Computed values

Crystal & Symmetry & Case & experiment & Functional & Calculated E$_{gap}$ [eV] \\
\hline
AgHg2InSe4 & Cm & - & - & DFT-HSE06 & 0.20 \\
MgIn2Sn & P4mm & - & - & DFT-HSE06 & 0.00 \\
SiC & P$\bar{6}$m2 & P = 3 GPa & SiC (2H, P63mc) at ambient pressure: band gap = 3.33 eV & r2SCAN0 & 3.08 \\
Pt$_{13}$As$_2$S$_{24}$ & C2/m & - & - & DFT-r2SCAN & 0.70 \\
HfSbTe & Immm & - & - & DFT-r2SCAN & 0.00 \\
NaTl$_3$W$_2$O$_8$ & P$\bar{3}$m1 & - & - & DFT-HSE06 & 4.46 \\
Mg$_3$Ti$_9$O$_{20}$ & P1 & - & - & r2SCAN+U & 0.30 \\
LaY$_2$ScSb$_4$ & P2/m & - & - & DFT-HSE06 & 0.00 \\